## trigonal ordered Cd0.75Zn0.25S0.5Te0.5 (P3m1, No. 156)
MACE-MPA-0+D3(BJ) (machine-learned potential) results
volume of the conventional unit cell: 227.2 Å³
number of atoms in the cell: 8
volume per atom: 28.39 Å³